Simulation summary

RhGeTe (space group P2$_1$/c) by r2SCAN → electron effective mass at 6° from [10−1] 0.29 m0, electron effective mass along b 0.34 m0, electron effective mass at 6° from [101] 0.59 m0
Rb$_2$MnBr$_4$ (space group I4/mmm) by PBEsol (remark: not the ground state) → enthalpy of formation -1.4 eV atom⁻¹
TaN(11-20) (P-62m)/MgF$_2$(100) (P4$_2$/mnm) interface by r²SCAN+rVV10 with HSE06 band edges (remark: this method failed a lab check: a barrier's change between two metals on one substrate) → electron barrier height 3.37 eV, hole barrier height 6.26 eV
Co(IO3)2 (space group P21) by r2SCAN → valence band effective density of states N$_v$ at 300 K 6.9e+20 cm⁻³, spacing between the uppermost valence band and the next one of like spin 0.00 eV, magnitude of the VBM offset between spin channels 0.73 eV
Cd$_4$BeS$_5$ (space group I-4) by r2SCAN → mean atoms-in-molecules (AIM) basin volume for Cd 20.2 Å3, mean atoms-in-molecules (AIM) basin volume for Be 2.1 Å3, mean atoms-in-molecules (AIM) basin volume for S 28.7 Å3
UOBr4 (space group I4/m) by r²SCAN+rVV10 → n-type DOS effective mass 29 m0, conduction band effective density of states N$_c$ at 300 K 3.9e+21 cm⁻³, energy difference between the first and second conduction bands 0.17 eV, m$_h$ 2.0 m0, m$_{dh}$* 2.3 m0, valence band effective density of states N$_v$ at 300 K 9e+19 cm⁻³
Bi2Se3 on ZrSeS by HSE06 with r²SCAN's spin-orbit shift → theoretical bandgap of ZrSeS 1.38 eV, theoretical bandgap of Bi$_2$Se$_3$ 0.915 eV
Mg4Pt2PdAg (space group R-3m), (11-20) surface, 11.2 Å film by vdW-DF2 → D(E) averaged from about 0.2 eV below to about 0.2 eV above E$_F$ 0.361 states/eV per atom
alpha-strontium hafnium selenide by r²SCAN+rVV10 shifted to the HSE06 gap → theoretical blueshift of the absorption onset from the bandgap 0.93 eV, direct-transition absorption onset at α = 10 × 10⁴ cm⁻¹ 2.84 eV, α$_{dir}$(589 nm) 2.3 per μm, ideal solar cell efficiency for a 0.5 μm thick absorber with direct absorption only 13.8 %
C$_2$Si$_3$ (space group Cm) by PBEsol (remark: without LO-TO splitting) → highest Γ-point phonon frequency 1001 cm-1
Ba$_2$AuAs (space group Fm-3m), temperature: 300 by r²SCAN+rVV10 → largest eigenvalue of κ$_{lat}$ (r2SCAN, phonon BTE, T = 300 K) 1.01 W/m-K, isotropic average of the lattice thermal conductivity tensor at 300 K without isotopic disorder (phonon Boltzmann equation, r2SCAN meta-GGA) 1.01 W/m-K, four-phonon (4ph) share of scattering among the phonons responsible for heat transport at 300 K from the Peierls–Boltzmann equation in r2SCAN 14.0 %, cutoff MFP giving half of the total lattice thermal conductivity at 300 K by the BTE with the r2SCAN meta-GGA 4.2 nm, phononic thermal conductivity κ$_{ph}$ parallel to the crystallographic a axis at 300 K from the BTE at the r2SCAN level 1.01 W/m-K, κ$_L$ along b at 300 K (r2SCAN, phonon BTE) 1.01 W/m-K
CaBiCrO$_5$ (space group P2$_1$/c) by r²SCAN+U → distance to the convex hull 52 meV per atom, ρ 4.98 g cm⁻³, formation energy E$_f$ calculated with spin–orbit coupling (SOC) -2.088 eV atom⁻¹
Ba$_3$BiFe$_2$O$_8$ (space group P-3m1) by r²SCAN+U → effective mass of conduction electrons within the a–b plane 0.70 m0, effective mass of electrons along the crystallographic c axis 10 m0
C$_7$H$_3$NO$_4$Pb (space group P2$_1$/c) by r²SCAN with spin–orbit coupling → electronic band gap at the r2SCAN+SOC level 3.09 eV
ordered CuSe$_{0.5}$S$_{0.5}$ (space group P-4m2), (101) slab by r2SCAN → surface energy σ 0.5 J/m²
Cs$_3$Rb$_2$AgCl$_6$ (space group C2/m) by r²SCAN+rVV10 → distance to the convex hull 73 meV per atom, atomization energy per atom 3.23 eV atom⁻¹, ρ 3.56 g cm⁻³
Pnma PtSi(011) on P-3m1 PtSe2(0001) by r²SCAN+rVV10 → work of interfacial separation 0.80 J/m², minimum atom–atom distance between film and substrate 2.39 Å, work function of PtSi minus that of PtSe$_2$ 0.05 eV
CaMnRuO$_6$ (space group P312), at 300 K by r²SCAN+U → median mean free path (MFP) of heat-conducting phonons 21 nm, median heat-carrier speed 3.2 km/s, median lifetime of heat-carrying phonons 5.9 ps
ZrSe$_2$Br$_2$ (space group C2/m) by DD-RSH-CAM+SOC → theoretical energy gap 2.5 eV
platinum(II) sulfide (space group P4$_2$/m), -0.75% biaxial strain in the (001) plane by r2SCAN → lowest zone-centre optic mode frequency (negative when imaginary) 79.65 cm-1
scandium(III) sulfide (space group P-1) by GW (G₀W₀@r²SCAN) → theoretical minimum direct band gap 3.27 eV, quasiparticle weight at the valence band maximum 0.76, quasi-particle pole strength at the conduction band bottom 0.75; vs measured: Sc2S3 (Fddd): band gap = 2.78 eV
ReOBr$_4$ (space group I4/m) by r²SCAN+rVV10 → magnetization M 0.2 μ_B/atom
BaSrHfZrO$_6$ (space group F-43m) by r²SCAN shifted to the HSE06 gap → refractive index n (λ → ∞) 2.00, high-frequency dielectric constant 3.98, index of refraction at 589 nm 2.03, reciprocal dispersive power 39, direct-transition absorption onset at α = 1 × 10⁴ cm⁻¹ 5.25 eV, theoretical blueshift of the absorption onset from the bandgap 0.26 eV
PdPt$_3$Ga (space group Cmcm) by r2SCAN → Ga quadrupolar coupling magnitude 10.2 MHz, highest nuclear quadrupole resonance frequency of gallium 5.16 MHz